DFT results

formula, symmetry, functional, result
Au1 Nb4, No. 87, GGA-PBEsol, unit cell volume 174.4 Å³; number of formula units Z 2
Ga1 Ti3 Zn2, No. 123, r²SCAN, unit cell volume (6 atoms) 91.53 Å³
Co4 Mo1 Ti1, No. 216, PET-OMat-S (machine-learned potential), unit cell volume (Z = 4) 289.5 Å³
Ag3 P1 Te4, No. 31, r²SCAN+rVV10, unit cell volume (16 atoms) 475.2 Å³; volume per atom 29.70 Å³
Ga2 In1 Ti1, No. 123, DFT-LDA, unit cell volume 66.54 Å³; number of atoms in the cell 4
Cu3Sn, P63/mmc, MACE-MPA-0 (machine-learned potential), unit cell volume (8 atoms) 116.0 Å³
H1 I2 Pr1, No. 160, r²SCAN+rVV10, unit cell volume (hexagonal axes) 348.2 Å³; number of atoms in the cell 12
Mg1 O6 Se2 Tl2, No. 166, r²SCAN, "unit cell volume (hexagonal axes, 33 atoms) 522.7 Å³"
Cs2K2OAt2, I4/mmm, r²SCAN, unit cell volume (Z = 2) 593.8 Å³
B6 O18 Sn1 Sr7, No. 148, r²SCAN, "unit cell volume (hexagonal axes, 96 atoms) 1246 Å³"
rocksalt ZnO, -, DFT-LDA, unit cell volume (8 atoms) 74.91 Å³
Ruddlesden-Popper Sr₂MnO₄, -, PET-OMat-S (machine-learned potential), unit cell volume (Z = 2) 187.3 Å³